Calculated properties

Meep, on r2SCAN with the gap of HSE06 predicts that the lithium thallium molybdenum oxide LiTl3Mo2O8 (space group #186) has an efficiency of a flat lens's zone at 365 nm of 76 %.